DFT results

With r2SCAN+rVV10 with HSE06 band edges, we obtain for a Bi2In4S9(001)/GeSe(001) heterostructure a hole barrier from Bi2In4S9 into GeSe of -1.92 eV.
With r2SCAN+rVV10 with HSE06 band edges, we obtain for a BeS(111)B/WSe2(0001) heterostructure a hole barrier from BeS into WSe2 of -0.25 eV and an electron barrier from WSe2 into BeS of 2.41 eV.
Calculations on a cubic GaN(110)/Li2S(110) heterostructure with r2SCAN+rVV10 with HSE06 band edges yield a hole barrier from GaN into Li2S of 0.0907 eV and an electron barrier from Li2S into GaN of -1.23 eV.
With r2SCAN+rVV10 with HSE06 band edges, we obtain for a CaI2(0001)/GaAs(110) heterostructure a hole barrier from CaI2 into GaAs of -1.85 eV and an electron barrier from GaAs into CaI2 of 1.12 eV.
With r2SCAN+rVV10 with HSE06 band edges, we obtain for P63mc BeO(11-20) on Fm-3m RbCl(110) a hole barrier from BeO into RbCl of -0.364 eV and an electron barrier from RbCl into BeO of 2.94 eV.
With r2SCAN+rVV10 with HSE06 band edges, we obtain for P63mc ZnO(10-10) on Pmc21 InGaN2(010) [wurtzite (10-10)] a hole barrier from ZnO into InGaN2 of -0.919 eV and an electron barrier from InGaN2 into ZnO of 0.00810 eV.
Calculations on a CuBr(110)/cubic ZnS(110) heterostructure with r2SCAN+rVV10 (remark: not checked against measurements) yield a hole barrier from CuBr into ZnS of 1.49 eV and an electron barrier from ZnS into CuBr of -0.36 eV.
With r2SCAN+rVV10 with HSE06 band edges, we obtain for Fm-3m LiCl(100) on Pm-3m Ca3BiN(110), fit 2 a hole barrier from LiCl into Ca3BiN of -5.39 eV and an electron barrier from Ca3BiN into LiCl of 1.79 eV.
With r2SCAN+rVV10 with HSE06 band edges, we obtain for R-3 ZnPdF6(0001) on R-3 NiTiO3(0001) a hole barrier from ZnPdF6 into NiTiO3 of -1.68 eV and an electron barrier from NiTiO3 into ZnPdF6 of -1.95 eV.
Calculations on a Sb2S3(100)/Cu2ZnGeS4(001) heterostructure with r2SCAN+rVV10 with HSE06 band edges yield a hole barrier from Sb2S3 into Cu2ZnGeS4 of -0.82 eV and an electron barrier from Cu2ZnGeS4 into Sb2S3 of -0.69 eV.
Calculations on a PbTe(100)/CdZnTe2(100) [zincblende (110)] heterostructure with r2SCAN+rVV10 with HSE06 band edges yield a hole barrier from PbTe into CdZnTe2 of 0.130 eV and an electron barrier from CdZnTe2 into PbTe of -1.01 eV.
With r2SCAN+rVV10 with HSE06 band edges, we obtain for a TlBr(110)/Ge(110) heterostructure, lattice match 2 a hole barrier from TlBr into Ge of -1.58 eV and an electron barrier from Ge into TlBr of -0.404 eV.